Simulation summary

When NbPd2 [Immm, #71] is calculated with r²SCAN, the Δ_SC is 0.046 meV, the London magnetic penetration depth is 39 nm, the coherence length is 2000 nm, the renormalized Sommerfeld coefficient γ_0(1 + λ_ep) is 5.8 mJ/(K² mol of formula units), the spin-summed Fermi-level DOS is 0.58 per eV per atom and the Drude plasma energy is 6.0 eV.
We ran PBEsol + SOC on Rh3Pb2Se2 [R-3m, #166] and found that its Δ_SC is 0.14 meV, its London magnetic penetration depth is 88 nm, its coherence length is 350 nm, its renormalized Sommerfeld coefficient γ_0(1 + λ_ep) is 12 mJ/(K² mol of formula units), its spin-summed Fermi-level DOS is 0.47 per eV per atom and its Drude plasma energy is 2.8 eV.
When SrPdP [P63/mmc, #194] is calculated with r²SCAN, the Δ_SC is 0.11 meV, the relative spread of the superconducting gap is 100 %, the London magnetic penetration depth is 50 nm, the coherence length is 860 nm, the renormalized Sommerfeld coefficient γ_0(1 + λ_ep) is 4.7 mJ/(K² mol of formula units) and the spin-summed Fermi-level DOS is 0.45 per eV per atom.
We ran PBEsol + SOC on HfTi3N4 [Pm-3m, #221] and found that its Δ_SC is 1.6 meV, its relative spread of the superconducting gap is 37 %, its London magnetic penetration depth is 34 nm, its coherence length is 54 nm, its renormalized Sommerfeld coefficient γ_0(1 + λ_ep) is 13 mJ/(K² mol of formula units) and its spin-summed Fermi-level DOS is 0.41 per eV per atom.